compound & symmetry & system & functional & result \\
\hline
BaPt3O6 & Cmmm & - & PET-OMAD-S (machine-learned potential) & lowest zone-centre optic mode frequency (negative when imaginary) 69.03 cm^-1; direction-averaged CLTE at room temperature 4.027 10⁻⁶/K; Grüneisen parameter at room temperature 0.860; Cp at room temperature 193.2 J/(mol K); standard entropy at 298.15 K 211.3 J/(mol K) \\
CaIr2Si2 & P4/nmm & - & r²SCAN, harmonic & r2SCAN first phonon gap ω_top/ω_bottom (no gap = 1) 1.43; phonon zero-point energy computed with the r2SCAN functional 39.9 meV atom⁻¹; lattice vibrational entropy (r2SCAN, T = 298 K) 147.5 J/(mol K) \\
Hf2Co6B & Fm-3m & biaxially strained by +0.75% in the (001) plane & PBEsol+DMFT & Sommerfeld coefficient γ 33.300 mJ/(mol K²) \\
MgAl2TeO6 & C2/c & - & r2SCAN & constant-volume heat capacity at 50 K 17 J/(mol K); constant-volume heat capacity at 100 K 60 J/(mol K); constant-volume heat capacity at 200 K 132 J/(mol K); constant-volume heat capacity at 298 K 175 J/(mol K); constant-volume heat capacity at 600 K 225 J/(mol K); constant-volume heat capacity at 1000 K 240 J/(mol K) \\
ScHf2Ru3 & P4/mmm & - & r2SCAN & E_hull 0.0 meV atom⁻¹; cohesive energy 6.75 eV/atom; N(EF) 0.30 per eV per atom; unrenormalized Sommerfeld coefficient γ0 4.26 mJ/(mol K²); mass density 11.7 g/cm^3; formation energy E_f calculated with spin–orbit coupling (SOC) -0.818 eV/atom \\
Y6GeAs2Se3 & C2/m & - & r2SCAN & E_hull 6 meV atom⁻¹; cohesive energy 5.37 eV/atom; N(EF) 0.28 per eV per atom; unrenormalized Sommerfeld coefficient γ0 7.9 mJ/(mol K²); mass density 5.59 g/cm^3 \\
TiAuAl & Cmcm & - & PBEsol+DMFT & Sommerfeld coefficient γ 12.897 mJ/(mol K²) \\
NbZr5C6 & P-3m1 & - & PBEsol+DMFT & Sommerfeld coefficient γ 7.93 mJ/(mol K²) \\